crystal  space group  theory  result
HfScLaO₅  Fddd, orthorhombic  DFT (r2SCAN)  cell volume V (128 atoms) 1733 Å³; volume per atom 13.54 Å³
NiFeZr₂  Pmma, orthorhombic  DFT (r2SCAN)  conventional cell volume (Z = 2) 136.1 Å³
C16 Al₂Cu  -  DFT (r2SCAN)  conventional cell volume 172.8 Å³; number of atoms in the cell 12
Pd₆La₂Si  R3̄m, rhombohedral  DFT (r2SCAN)  unit cell volume (hexagonal axes) 504.6 Å³; number of formula units Z 3
ordered Ga₀.₇₅Al₀.₂₅P₀.₇₅As₀.₂₅  Amm2, orthorhombic  DFT-PBE  volume of the unit cell 344.5 Å³; number of atoms in the cell 16
InPS₄  I4̄, tetragonal  r2SCAN0  unit-cell volume 296.0 Å³; number of formula units Z 2
CuSe  P63mc  DFT (LDA)  cell volume V (4 atoms) 77.53 Å³
Nb2VCN2  I4/mmm  PET-OMat-S (machine-learned potential)  cell volume 127.8 Å³; number of atoms in the cell 12
Zn₄Se₃Te  P1, triclinic  DFT (LDA)  volume of the conventional unit cell 184.1 Å³; number of formula units Z 1
CaSr₂BN₃  P4/mmm, tetragonal  DFT-PBEsol  unit cell volume 112.8 Å³; number of formula units Z 1
Fe₆Mn₆Si₅  I4/mmm, tetragonal  DFT-PBE  cell volume V 408.3 Å³; number of atoms in the cell 34
NiPt₂Ta  I4̄m2, tetragonal  HISS+SOC  cell volume 114.0 Å³; number of atoms in the cell 8